| compound | space group | functional | result |
|---|---|---|---|
| Hf4IrAg | P4/mmm | r2SCAN | cell volume V 117.8 Å³; number of formula units Z 1 |
| zinc blende AlSb | - | PBE | cell volume V 242.0 Å³; number of atoms in the cell 8 |
| hexagonal BaSr$_3$S$_4$ | P6$_3$/mmc | r2SCAN | unit-cell volume 464.2 Å³; number of formula units Z 2; volume per atom 29.01 Å³ |
| Fr2Pb2O3 | I213 | r2SCAN+rVV10 | volume of the unit cell 763.8 Å³; number of formula units Z 4 |